Computed values

DFT (r2SCAN) gives La₃AuC (space group No. 11) an occupied C 2p band center relative to the Fermi level of -1.77 eV. r2SCAN+U gives CeSBr₃ (space group No. 12) an occupied Br 4p band center relative to the Fermi level of -1.84 eV. r2SCAN+U+rVV10 predicts that Tl₂AgCuBr₆ (space group No. 14) has an occupied Cu 3d band center relative to the Fermi level of -3.38 eV, a 4p orbital population per Br atom (occupied states) of 5.4 and an occupied Br 4p band center relative to the Fermi level of -2.23 eV. DFT (r2SCAN) predicts that dicopper tin trisulfide (Cu₂SnS₃) (space group No. 44) has an occupied S 3p band center relative to the Fermi level of -4.59 eV. r2SCAN+rVV10 predicts that InSbS₂ (space group No. 166) has an occupied Sb 5p band center relative to the Fermi level of -2.83 eV, a 3p orbital population per S atom (occupied states) of 4.6 and an occupied S 3p band center relative to the Fermi level of -3.38 eV. r2SCAN+rVV10 predicts that La₆Sb₃Te₂Se (space group No. 12) has an occupied Se 4p band center relative to the Fermi level of -4.23 eV. DFT (r2SCAN) predicts that YMg₂CBi (space group No. 123) has an occupied Bi 6p band center relative to the Fermi level of -2.86 eV. DFT (r2SCAN) gives Y₄GeP₃ (space group No. 221) an occupied P 3p band center relative to the Fermi level of -1.90 eV. r2SCAN+rVV10 predicts that RbCe₂Se₆ (space group No. 71) has an occupied Se 4p band center relative to the Fermi level of -2.66 eV. r2SCAN+rVV10 gives Y5As4Te (space group C2/m) an occupied Te 5s band center relative to the Fermi level of -12.50 eV, a 5p orbital population per Te atom (occupied states) of 4.5 and an occupied Te 5p band center relative to the Fermi level of -4.10 eV. DFT (r2SCAN) predicts that Cu₂GaSe₂S (space group No. 9) has an occupied Se 4p band center relative to the Fermi level of -3.38 eV, a 3p orbital population per S atom (occupied states) of 4.8 and an occupied S 3p band center relative to the Fermi level of -3.83 eV. r2SCAN+rVV10 gives NaCl-type gadolinium bismuthide an occupied Bi 6p band center relative to the Fermi level of -2.16 eV. r2SCAN+rVV10 gives indium bismuthide (InBi) (space group No. 176) an occupied Bi 6p band center relative to the Fermi level of -2.60 eV. r2SCAN+rVV10 gives ZnGa3Sb4 (space group I-42m) an occupied Sb 5s band center relative to the Fermi level of -9.03 eV, a 5p orbital population per Sb atom (occupied states) of 3.5 and an occupied Sb 5p band center relative to the Fermi level of -2.33 eV. r2SCAN+rVV10 gives In₅P₃Te₃ (space group No. 25) an occupied Te 5s band center relative to the Fermi level of -11.45 eV, a 5p orbital population per Te atom (occupied states) of 4.3 and an occupied Te 5p band center relative to the Fermi level of -2.97 eV. DFT (r2SCAN) predicts that Hf₂Ti₄Al₃C₃ (space group No. 15) has an occupied C 2p band center relative to the Fermi level of -3.54 eV. DFT (r2SCAN) gives Ru₄InSb₁₂ (space group No. 204) an occupied Sb 5s band center relative to the Fermi level of -8.89 eV, a 5p orbital population per Sb atom (occupied states) of 3.2 and an occupied Sb 5p band center relative to the Fermi level of -2.65 eV. DFT (r2SCAN) gives GdMo₄C₄ (space group No. 87) an occupied C 2p band center relative to the Fermi level of -4.63 eV.